According to r²SCAN+rVV10, monoclinic I₄KRb₂Tl in P2/m, monoclinic has an electron effective mass along the b axis of 0.33 mₑ, an electron effective mass at 7° from the normal to the ab plane of 0.66 mₑ and an electron effective mass in a direction tilted 7 degrees from the a axis of 1.8 mₑ.

At the r2SCAN level, hexagonal CFO₃RbSr in P6̄m2, hexagonal shows an ab-plane effective electron mass of 0.60 mₑ and a conduction-band effective mass along c of 0.55 mₑ.

According to r²SCAN+rVV10, monoclinic NSSb in P2₁/c, monoclinic has an electron effective mass along the b axis of 0.33 mₑ and a conduction-band effective mass along c of 0.78 mₑ.

At the r²SCAN+rVV10 level, monoclinic Tb₂Te₆Tl₃Y in C2/m, monoclinic shows an electron effective mass me* along the a direction of 0.40 mₑ, an electron effective mass along the b axis of 0.40 mₑ and an out-of-plane (⊥ ab) electron effective mass m* of 5.2 mₑ.